{"compound": "CeBr2Cl2", "space_group": "P2/c", "method": "r²SCAN+rVV10", "unit cell volume [Å³]": 329.7, "number of atoms in the cell": 10}
{"compound": "sellaite (MgF2)", "method": "AM05", "unit cell volume (Z = 2) [Å³]": 66.90}
{"compound": "ScHfFeRh", "space_group": "P4mm", "method": "DFT (r2SCAN)", "unit cell volume (4 atoms) [Å³]": 64.36}
{"compound": "MoFeNi2", "space_group": "Pmmm", "method": "DFT-PBEsol", "unit cell volume (Z = 1) [Å³]": 46.85}
{"compound": "ZnMnO(PO4)", "space_group": "C2/c", "method": "r²SCAN+U", "unit cell volume [Å³]": 361.3, "number of formula units Z": 4}
{"compound": "NbSnS4", "space_group": "Cmmm", "method": "PW91", "unit cell volume [Å³]": 276.5, "number of formula units Z": 2}
{"compound": "GePbCSn", "space_group": "P-4m2", "method": "PET-OMAD-S (machine-learned potential)", "unit cell volume [Å³]": 182.8, "number of atoms in the cell": 8}
{"compound": "HgPbSTe", "space_group": "R3m", "method": "DFT-PBEsol", "unit cell volume (hexagonal axes) [Å³]": 317.2, "number of formula units Z": 3}
{"compound": "Zr2CoGa3", "space_group": "P6_3/mmc", "method": "DFT-PBEsol", "unit cell volume (12 atoms) [Å³]": 187.3}
{"compound": "TiZrC2", "space_group": "P4/mmm", "method": "DFT-PBE", "unit cell volume [Å³]": 46.90, "number of formula units Z": 1}
{"compound": "ZrAuIn2", "space_group": "P4/mmm", "method": "SevenNet-0 (machine-learned potential)", "unit cell volume (4 atoms) [Å³]": 85.65}
{"compound": "La2Zn6Sn3", "space_group": "P-62m", "method": "vdW-DF2", "unit cell volume [Å³]": 270.9, "number of atoms in the cell": 11}
{"compound": "Ta2Pd2AlIn", "space_group": "P-4m2", "method": "DFT (r2SCAN)", "unit cell volume [Å³]": 113.7, "number of formula units Z": 1}
{"compound": "SnGeSi4C4", "space_group": "Cm", "method": "DFT (r2SCAN)", "unit cell volume [Å³]": 261.3, "number of atoms in the cell": 20}
{"compound": "SrPtGe2Si", "space_group": "I4mm", "method": "DFT (r2SCAN)", "unit cell volume (10 atoms) [Å³]": 198.4}
{"compound": "NaNi2Ge2", "space_group": "I-42m", "method": "DFT (r2SCAN)", "unit cell volume [Å³]": 355.8, "number of formula units Z": 4}